Simulation summary

compound; symmetry; method; result
C13H9ClCu2N4; P-1; r²SCAN+rVV10; "volume of the conventional unit cell 613.1 Å³; number of formula units Z 2"
AlIn5P2Sb4; P3m1; PBE; volume of the conventional unit cell (12 atoms) 382.5 Å³
Au2Cs2P2S6; C2/m; r²SCAN+rVV10; "volume of the conventional unit cell 649.4 Å³; number of formula units Z 2; volume per atom 27.06 Å³"
potassium tantalum oxide (KTaO3); Cmcm; MACE-MPA-0 (machine-learned potential); volume of the conventional unit cell (Z = 4) 410.6 Å³